DFT results

Q: What does r2SCAN+rVV10 give for NbSeS (P-6m2)?
A: The unit cell volume is 125.2 Å³, the number of atoms in the cell is 6 and the volume per atom is 20.87 Å³.

Task: estimate the DFT (LDA) result for V2S (P4/nmm).
Answer: unit cell volume 78.91 Å³ and number of atoms in the cell 6

Task: estimate the SevenNet-l3i5 (machine-learned potential) result for CaCu2Te2 (P-3m1).
Answer: unit-cell volume 121.4 Å³ and number of atoms in the cell 5

Task: estimate the hybrid DFT (HSE06) result for AgCuZnSiS4 (Pc).
Answer: unit cell volume (Z = 2) 314.7 Å³

Q: What does MACE-MPA-0 (machine-learned potential) give for Y6IrSe12 (R-3)?
A: The cell volume V (hexagonal axes) is 1509 Å³ and the number of formula units Z is 3.

Task: estimate the BEEF-vdW result for Ti3MoCo2SiGe2 (Pm).
Answer: conventional cell volume 128.5 Å³ and number of formula units Z 1

Task: estimate the DFT (r2SCAN) result for Ba2PbCl6 (Fmm2).
Answer: conventional cell volume 1134 Å³ and number of formula units Z 4

Task: estimate the r2SCAN+rVV10 result for Rb2CuVSe4 (Fddd).
Answer: cell volume V 1836 Å³ and number of atoms in the cell 64

Q: What does DFT (r2SCAN) give for TaV5 (P63/mmc)?
A: The unit-cell volume is 342.7 Å³ and the number of atoms in the cell is 24.

Q: What does MACE-MPA-0 (machine-learned potential) give for Al5InSbAs5 (Cm)?
A: The cell volume is 619.6 Å³, the number of formula units Z is 2 and the volume per atom is 25.82 Å³.

Task: estimate the DFT-PBE result for Hf3Mn (P4/mmm).
Answer: unit cell volume 76.02 Å³ and number of atoms in the cell 4

Q: What does SevenNet-l3i5 (machine-learned potential) give for LaLuO2Cl2 (Imma)?
A: The cell volume (24 atoms) is 443.4 Å³.